Simulation summary

| crystal | symmetry | functional | remark | result |
|---|---|---|---|---|
| Sc$_{2}$CO | No. 227 | HSE06 hybrid DFT | - | unit cell volume (64 atoms) 763.5 Å³; volume per atom 11.93 Å³ |
| Y$_{4}$HfC$_{5}$ | No. 87 | PET-OMat-S (machine-learned potential) | - | unit cell volume (Z = 2) 310.9 Å³ |
| SrPtGa | No. 194 | r2SCAN meta-GGA | - | unit cell volume (6 atoms) 144.7 Å³ |
| Al$_{2}$ZrS$_{5}$ | No. 141 | r2SCAN+rVV10 | - | unit cell volume 2600 Å³; number of atoms in the cell 128; volume per atom 20.31 Å³ |
| Ca$_{3}$N$_{2}$ | No. 164 | SOGGA | - | unit cell volume (5 atoms) 84.18 Å³ |
| CaMg$_{7}$ | No. 225 | r2SCAN meta-GGA | - | unit cell volume 803.5 Å³; number of formula units Z 4 |
| Cs2Rb2K3NaS4 | Fmm2 | AM05 | - | unit cell volume 1641 Å³; number of formula units Z 4; volume per atom 34.18 Å³ |
| Ba2TiSnO6 | P4/mmm | PW91 | - | unit cell volume 139.5 Å³; number of atoms in the cell 10 |
| Co$_{2}$Ni$_{5}$Ir | No. 139 | PET-OMat-S (machine-learned potential) | - | unit cell volume 182.6 Å³; number of atoms in the cell 16; volume per atom 11.41 Å³ |
| ordered AlP$_{0.25}$As$_{0.75}$ | No. 160 | DFT (PBEsol) | - | unit cell volume (hexagonal axes, 24 atoms) 534.8 Å³; volume per atom 22.28 Å³ |
| Cs2CaI4 | I4/mmm | WC | - | unit cell volume (14 atoms) 686.6 Å³; volume per atom 49.05 Å³ |
| Ti$_{3}$Ag$_{2}$Al | No. 123 | r2SCAN+rVV10 | - | unit cell volume (Z = 1) 99.42 Å³; volume per atom 16.57 Å³ |
| L12 FeNi$_{3}$ | No. 221 | DFT (PBE) | - | unit cell volume (4 atoms) 44.52 Å³; volume per atom 11.13 Å³ |
| Ge2H3Cl2 | R3 | r2SCAN+D4 | - | unit cell volume (hexagonal axes) 846.3 Å³; number of atoms in the cell 42; volume per atom 20.15 Å³ |
| ordered MgSe$_{0.4}$S$_{0.2}$Te$_{0.4}$ | No. 8 | r2SCAN meta-GGA | - | unit cell volume (20 atoms) 564.3 Å³; volume per atom 28.22 Å³ |
| Ba$_{2}$Ti$_{2}$Fe$_{2}$As$_{4}$O | No. 139 | DFT (PBE) | doubtful | unit cell volume 439.3 Å³; number of atoms in the cell 22 |
| K$_{4}$Ge$_{2}$SiTe$_{6}$ | No. 4 | r2SCAN meta-GGA | - | unit cell volume 923.0 Å³; number of formula units Z 2; volume per atom 35.50 Å³ |
| AgSb$_{3}$Te$_{4}$ | No. 139 | DFT (PBEsol) | - | unit cell volume 458.9 Å³; number of formula units Z 2 |
| TiSiO$_{4}$ | No. 216 | SevenNet-l3i5 (machine-learned potential) | - | unit cell volume (Z = 4) 503.8 Å³ |
| Mg2AgGaTe4 | I-42m | AM05 | - | unit cell volume 515.0 Å³; number of atoms in the cell 16 |
| PuF$_{3}$ | No. 194 | r2SCAN+U | - | unit cell volume 104.9 Å³; number of atoms in the cell 8; volume per atom 13.11 Å³ |
| CaSn(SO$_{4}$)$_{3}$ | No. 161 | r2SCAN meta-GGA | - | unit cell volume (hexagonal axes) 1556 Å³; number of atoms in the cell 102 |
| Ba2Ca2BiPO | I4mm | r2SCAN+rVV10 | - | unit cell volume 395.6 Å³; number of formula units Z 2 |
| CaIn$_{2}$ | No. 194 | r2SCAN meta-GGA | - | unit cell volume 162.2 Å³; number of formula units Z 2; volume per atom 27.03 Å³ |